DFT results

1. Cu5 Mn1 (space group Cmmm, No. 65): DFT (PBEsol) isotropic aggregate VP 5.173 km s⁻¹, isotropic aggregate VS 2.611 km s⁻¹, θD from the mean sound velocity 384.1 K
2. C2 Cr3 Mo1 Nb1 (space group Cm, No. 8): DFT (PBEsol) isotropic aggregate VP 7.708 km s⁻¹, isotropic aggregate VS 4.096 km s⁻¹, θD from the mean sound velocity 621.6 K